First-principles data

We ran r2SCAN meta-GGA on CuIn5Pd4 (#156) ((0001) biaxial strain, ε = -1%) and found that its strain along the (0001) plane normal is 1.123 %. We ran r2SCAN meta-GGA on CoIr5Ta2 (#38) ((001) biaxial strain, ε = -1%) and found that its volume is 14.3 Å³ per atom. We ran r2SCAN+rVV10 on a neutral Sn monovacancy in As4Hg2SiSn (#82) (tin chemical potential at its upper limit) and found that its formation energy E_f is 3.07 eV. We ran r2SCAN+rVV10 with HSE06 band edges on F-43m CdSe(110) on P63/mmc AgAlO2(10-10) and found that its VBM of CdSe relative to AgAlO2 is 0.83 eV and its CBM of CdSe relative to AgAlO2 is -0.65 eV.